Simulation summary

Within PBEsol, Rb2AgNbO4 in I-42m, no. 121 is found to have a heat of formation of -1.78 eV/atom.
MgZnCo4S8 in F-43m, no. 216 was studied in r2SCAN, where its heat of formation equals -0.71 eV/atom.